Q: What does PBE give for NbZr5N6 [C2/m]?
A: The mean distance from the Nb site to its 6 nearest neighbours is 2.284 Å.